First-principles data

According to r2SCAN, Sb2AsS2 (C2/m) has an average ion-clamped dielectric constant of 14.70, an isotropic average of the static dielectric tensor of 81.9, a mean energy ⟨ħω⟩ of the polar phonon modes of 16 meV and an average phonon energy of 20 meV.

At the r2SCAN level, cubic ZrP2O7 (Pa-3) shows an average ion-clamped dielectric constant of 2.74.

At the r2SCAN+rVV10 and r2SCAN level, BaAs2 (Pc) shows an average ion-clamped dielectric constant of 12.04.